Calculated properties

WC run on ScPt2Ga (#194) finished: density of states within about 0.2 eV of the Fermi level = 0.577 states/eV per atom
r²SCAN run on Y3ScAl8 (#160) finished: interband ε2 (3 eV) = 15, interband ε2 (5 eV) = 7.7
HSE06 run on C24H32N4O6 (#2) finished: calculated band gap = 4.33 eV
r2SCAN+rVV10 with HSE06 band edges run on Rb5LiO2Te (#123), rubidium monovacancy (V_Rb), site 1a at 0 0 0 (remark: further charges may be stable) finished: zero phonon line (electron capture at charge 0) = 1.32 eV, relaxation energy (electron capture at charge 0) = 0.45 eV, mean phonon energy (electron capture at charge 0) = 35 meV, lower bound on the Huang Rhys factor (electron capture at charge 0) = 13.0, classical barrier to nonradiative capture (electron capture at charge 0) = 0.41 eV, emission peak if radiative (electron capture at charge 0) = 0.86 eV